First-principles data

When TiWFe2B2 (P-62m) is calculated with DFT-r2SCAN, the net moment is 0.7 μB/formula unit.